First-principles data

Within r²SCAN, Mg2ZnSe2S in Cmc21 (remark: signs depend on the cell's orientation) is found to have a second harmonic generation (SHG) coefficient d33 of -4.31 pm/V, a second harmonic generation (SHG) coefficient d32 of 2.25 pm/V and a second harmonic generation (SHG) coefficient d31 of 2.13 pm/V.

Cs2Te3 in Cmc2_1 was studied in r²SCAN (remark: signs depend on the cell's orientation), where its second harmonic generation (SHG) coefficient d31 equals -662 pm/V, its second harmonic generation (SHG) coefficient d33 equals -569 pm/V and its second harmonic generation (SHG) coefficient d32 equals -4.63 pm/V.

boron nitride in P-6m2 was studied in r²SCAN (remark: signs depend on the cell's orientation), where its second harmonic generation (SHG) coefficient d22 equals -14.5 pm/V.

Within r²SCAN, Ba2Sc2O5 in Ima2 (remark: signs depend on the cell's orientation) is found to have a second harmonic generation (SHG) coefficient d33 of 3.05 pm/V, a second harmonic generation (SHG) coefficient d31 of -2.17 pm/V and a second harmonic generation (SHG) coefficient d32 of -1.89 pm/V.

Within r²SCAN, Ti3O3N2 in Cm (remark: signs depend on the cell's orientation) is found to have a second harmonic generation (SHG) coefficient d12 of -20.7 pm/V, a second harmonic generation (SHG) coefficient d13 of 13.6 pm/V, a second harmonic generation (SHG) coefficient d11 of -10.3 pm/V, a second harmonic generation (SHG) coefficient d32 of -4.11 pm/V, a second harmonic generation (SHG) coefficient d31 of -0.99 pm/V and a second harmonic generation (SHG) coefficient d33 of 0.21 pm/V.

Mg2ZrSnO6 in R3 was studied in r²SCAN (remark: signs depend on the cell's orientation), where its second harmonic generation (SHG) coefficient d33 equals -4.51 pm/V, its second harmonic generation (SHG) coefficient d22 equals 1.71 pm/V, its second harmonic generation (SHG) coefficient d11 equals -0.77 pm/V and its second harmonic generation (SHG) coefficient d31 equals 0.75 pm/V.

GaAl2(PO4)3 in C2 was studied in r²SCAN (remark: signs depend on the cell's orientation), where its second harmonic generation (SHG) coefficient d16 equals 0.54 pm/V, its second harmonic generation (SHG) coefficient d22 equals -0.47 pm/V, its second harmonic generation (SHG) coefficient d14 equals 0.23 pm/V and its second harmonic generation (SHG) coefficient d23 equals -0.05 pm/V.